Computed values

We ran HSE on a C-on-As substitution (C_{As}) in CdIn4As4Se (R3m, #160) (crystallographic site 3a located at 0, 0, 0.25) and found that its transition level above valence band (0/-1) is 0.04 eV and its transition level below conduction band (0/-1) is 0.39 eV. We ran DD-RSH-CAM on a F vacancy (V_{F}) in AgBiF4 (P4/mmm, #123) and found that its transition level above valence band (+1/-1) is 5.12 eV and its transition level below conduction band (+1/-1) is 0.98 eV. When N on O's site in ZnAlON (Pmc21) is calculated with DD-RSH-CAM, the transition level above valence band (0/-1) is 1.58 eV and the transition level below conduction band (0/-1) is 2.88 eV. When a La-on-Ca substitution (La_{Ca}) in CaSc2TiO6 (R3, #146) is calculated with r²SCAN with HSE06 band edges (remark: further charges may be stable), the transition level above valence band (+1/0) is 4.18 eV and the transition level below conduction band (+1/0) is 1.02 eV. When Ti on Hf's site next to Y on Hf's site in monoclinic HfO2 (P21/c) is calculated with HSE, the transition level above valence band (0/-1) is 0.66 eV, the transition level below conduction band (0/-1) is 5.02 eV, the transition level above valence band (-1/-2) is 4.06 eV, the transition level below conduction band (-1/-2) is 1.63 eV, the transition level above valence band (-2/-3) is 5.54 eV and the transition level below conduction band (-2/-3) is 0.15 eV. We ran HSE on the La self-interstitial (La_{i}) in La6MoO12 (R-3, #148) (remark: further charges may be stable) and found that its transition level above valence band (+3/+2) is 2.43 eV, its transition level below conduction band (+3/+2) is 1.30 eV, its transition level above valence band (+2/+1) is 2.91 eV and its transition level below conduction band (+2/+1) is 0.81 eV. We ran r²SCAN+rVV10 with HSE06 band edges on a N-on-Se substitution (N_{Se}) in ScPSe3S (P-1, #2) (Wyckoff site 2i, x = 0.12, y = 0.54, z = 0.79) and found that its transition level above valence band (0/-1) is 0.64 eV and its transition level below conduction band (0/-1) is 1.36 eV. We ran HSE on C on N's site next to S on N's site in wurtzite GaN (P63mc) and found that its transition level above valence band (+1/0) is 0.50 eV and its transition level below conduction band (+1/0) is 2.69 eV. We ran DD-RSH-CAM on an interstitial H atom (H_{i}) in Ba2ZnBi2 (Ibam, #72) and found that its transition level above valence band (+1/-1) is 0.12 eV and its transition level below conduction band (+1/-1) is 0.46 eV. We ran HSE on the Lu self-interstitial (Lu_{i}) in bixbyite Lu2O3 (remark: further charges may be stable) and found that its transition level above valence band (+3/+2) is 3.91 eV, its transition level below conduction band (+3/+2) is 1.45 eV, its transition level above valence band (+2/+1) is 4.48 eV, its transition level below conduction band (+2/+1) is 0.87 eV, its transition level above valence band (+1/0) is 5.32 eV and its transition level below conduction band (+1/0) is 0.04 eV. When a Nb-on-Mo substitution (Nb_{Mo}) in wolframite-type MgMoO4 is calculated with DD-RSH-CAM, the transition level above valence band (0/-1) is 2.14 eV and the transition level below conduction band (0/-1) is 2.91 eV. We ran DD-RSH-CAM on interstitial O in Ba3V2O8 (R-3m) and found that its transition level above valence band (-1/-2) is 4.64 eV and its transition level below conduction band (-1/-2) is 2.59 eV. We ran r²SCAN with HSE06 band edges on the Ga self-interstitial (Ga_{i}) in monoclinic GaAlO3 (remark: further charges may be stable) and found that its transition level above valence band (+3/+1) is 3.34 eV and its transition level below conduction band (+3/+1) is 1.79 eV. We ran HSE on a Rh-on-Ge substitution (Rh_{Ge}) in glassy GeO2 (averaged over sites) (remark: this method failed its lab check; a learned potential made the glass) and found that its transition level above valence band (+1/0) is 1.61 eV, its transition level below conduction band (+1/0) is 3.62 eV, its transition level above valence band (0/-1) is 3.30 eV and its transition level below conduction band (0/-1) is 1.92 eV. We ran r²SCAN with HSE06 band edges on a Li-on-Sr substitution (Li_{Sr}) in SrAgAsO4 (Cmcm, #63) (remark: further charges may be stable) and found that its transition level above valence band (0/-1) is 1.31 eV and its transition level below conduction band (0/-1) is 1.81 eV. When an In-on-Cd substitution (In_{Cd}) in Rb2Cd(SeO3)2 (R-3m, #166) is calculated with DD-RSH-CAM, the transition level above valence band (+1/-1) is 5.21 eV and the transition level below conduction band (+1/-1) is 2.29 eV.